Task: estimate the r2SCAN result for VPd5 (Cmmm) (remark: other calculations of this phase find no net moment).
Answer: total magnetization 1.45 μB per formula unit

Task: estimate the vdW-DF3-opt2 result for tetragonal SbOBr (antimony oxybromide) (P4/nmm, #129).
Answer: total magnetization 0.00 μB per formula unit